1. Sr2Sn3O8 (C2/m), (100) slab: r2SCAN valence band maximum below the vacuum level 3.64 eV
2. Cu2CdGeSe3S (Cm), (010) surface, ending in CdGeSeS over CuSe, from the bulk band edges: r2SCAN valence band maximum below the vacuum level 5.25 eV
3. Li3PSe4 (Pmn2_1), (110) slab: r2SCAN valence band maximum below the vacuum level 5.77 eV
4. K3LaBr6 (R-3), (11-20) slab, 16.5 Å film: r2SCAN valence band maximum below the vacuum level 6.44 eV
5. GaAlP2 (R-3m), (11-20) surface, 3.8 Å film: PBEsol (remark: doubtful: this method may have relaxed the cell to another structure than the given one) valence band maximum below the vacuum level 5.01 eV
6. Ti2Pt2GaSb (I-42d), (101) surface, ending in half a plane of Pt over TiSb, Pt and TiGa, from the bulk band edges: r2SCAN valence band maximum below the vacuum level 4.59 eV
7. CaLaPTe (R3m), (11-20) slab, 19.5 Å film: r2SCAN valence band maximum below the vacuum level 4.06 eV
8. wurtz-kesterite Li2CoSnS4, (011) slab, terminated by 0.5 Li (out of LiS), with S beneath, from the bulk band edges: HSE06 valence band maximum below the vacuum level 6.56 eV